Simulation summary

DFT-PBEsol gives rhombohedral IrCo6 [R-3] a volume of 10.9 Å³ per atom.

HSE06+D3 gives orthorhombic LuYO2I2 [Pmma] a net moment of 0.00 μB per atom.

VASP (PBEsol with hybrid band edges) gives Si grown at 1200 °C and doped with Ga to 10^19.78 cm⁻³ (remark: in holes, at the solubility limit) a log10 of the doping limit per cm³ of 20.04.

VASP (PBEsol with hybrid band edges) predicts that ZnTe doped to 10^17.5 cm⁻³ with arsenic and grown at 500 °C with the anion chemical potential a fraction 0 of the way from the anion-poor to the anion-rich limit has a log10 of the holes per cm³ of 17.41, an acceptor level of 0.0495 eV, a log10 of the solubility per cm³ of 18.24 and a supersaturation of -0.218 eV.

PBE+D3(BJ) gives a Cl atom occupying a Se lattice site (site 2 of 2) in triclinic BiSb3Se2Te4 [P1] (1-in-6 replacement) a lattice constant a of 4.217 Å, a lattice constant b of 7.436 Å, a lattice constant c of 10.06 Å, a mean distance from the doped site to its 3 nearest neighbours of 2.970 Å and a change in volume per atom of 0.777 %.

DFT-r2SCAN gives Zr6Fe14Co8Zn [R3m] a largest atomic moment of 2.88 μB, a magnetisation of 1.29 T, a size of the spin polarisation at Fermi level of 38 % and a lead of parallel spins over the best other order of 40 meV per magnetic atom.

DFT-r2SCAN gives hexagonal NbWCo6 [P-6m2] a density of states within about 0.2 eV of the Fermi level of 0.896 states/eV per atom, a shear modulus (Hill average) of 145.4 GPa, a Young's modulus (Hill average) of 373.0 GPa, an elastic constant C11 of 489.0 GPa, an elastic constant C12 of 194.4 GPa and an elastic constant C13 of 166.9 GPa.

DFT-r2SCAN gives LaFe2H7 [P6/mmm] (no spin) a density of 5.60 g/cm³, a cohesive energy of 2.98 eV/atom and a states at Fermi level of 0.587 per eV per atom.